| Crystal | Space group | System | Functional | Remark | ε_s | experimental value |
|---|---|---|---|---|---|---|
| GaRuF₆ | R3̄, no. 148 | - | r2SCAN and HSE06 | - | 5.4 | - |
| SrSc2S4 | I422 | - | PBEsol | - | 13.2 | - |
| BaSrMnS₃ | Pnma, no. 62 | - | r2SCAN+rVV10 and HSE06 | - | 10.7 | - |
| Ga₈SbAs₇ | F4̄3m, no. 216 | - | r2SCAN | - | 14.4 | - |
| Ba₃SrCa₂S₆ | C2/m, no. 12 | - | r2SCAN and r2SCAN+rVV10 | - | 12.0 | - |
| Ca₃Zr₂SnN₆ | C2/m, no. 12 | - | r2SCAN | - | 47.6 | - |
| CsNaSeF₆ | P312, no. 149 | -1% biaxial strain parallel to (0001) | PBEsol | - | 7.9 | - |
| calcium tin oxide | P2₁/c, no. 14 | - | r2SCAN | - | 13.8 | CaSnO3 (perovskite, Pnma): static permittivity = 14 (ceramic, 293 K, at 1 MHz) |
| In2O3 | Pbca | - | r2SCAN | - | 12.8 | - |
| indium monotelluride | P6₃/mmc, no. 194 | - | r2SCAN and r2SCAN+rVV10 | - | 10.4 | - |
| CsLi₂Br₃ | P4̄m2, no. 115 | - | PBEsol | - | 6.0 | - |
| Ba₂SnO₂Se₂ | I4/mmm, no. 139 | - | r2SCAN | - | 20.3 | - |
| Na2YBiTe3Se | Pm | -2% biaxial strain in the (010) plane | PBEsol | - | 21.5 | - |
| CsKLi4LaAcAs4 | Cm | - | PBEsol | doubtful | 21.1 | - |
| Zr₇O₁₁N₂ | P1, no. 1 | - | r2SCAN | - | 31.1 | - |
| CaLa2SnO6 | R3 | on the lattice of PbLa2SnO6 | r2SCAN | - | 21.6 | - |
| CsAgCl₂ | Cmcm, no. 63 | - | r2SCAN and r2SCAN+rVV10 | - | 7.4 | - |
| LiZrNO | Pmmn | - | PBEsol | - | 35.8 | - |
| MgCdSi₂Sb₃P | P1, no. 1 | - | PBEsol | doubtful | 16.2 | - |
| BaIn₂Te₃Se | C2, no. 5 | - | PBEsol | - | 14.1 | - |
| MnInO3 | P63/mmc | - | r2SCAN+U and PBEsol+U | - | 20.6 | - |
| K₂CdGeS₄ | I4̄, no. 82 | - | PBEsol | - | 12.1 | - |
| Ba₂Ti₄O₉F₂ | C2/m, no. 12 | - | r2SCAN | - | 40.1 | - |
| Cs₂V₅O₁₃ | I4mm, no. 107 | - | r2SCAN+U and HSE06 | - | 6.5 | - |
| BaLaZnNbO₆ | P1, no. 1 | - | r2SCAN | - | 39.1 | - |
| LiMnO₄·3H₂O | P6₃mc, no. 186 | - | r2SCAN and r2SCAN+rVV10 | - | 6.1 | - |
| La₂YB₁₀O₁₉ | C2, no. 5 | - | PBEsol | - | 9.3 | - |
| Ca₂AgO₆I | R3, no. 146 | +3% [11̄00] uniaxial strain | PBEsol | - | 9.6 | - |
| BeCd4S5 | I-4 | at 0.5 GPa | PBEsol | - | 9.6 | - |
| Zn4SeS2Te | I-4 | - | PBEsol | - | 10.3 | - |
| Tl₃BSe₃ | P2₁/m, no. 11 | - | r2SCAN and r2SCAN+rVV10 | - | 26.5 | - |
| rock-salt rubidium bromide | - | - | r2SCAN and r2SCAN+rVV10 | - | 4.5 | static permittivity = 4.9 (NaCl structure, 298 K) |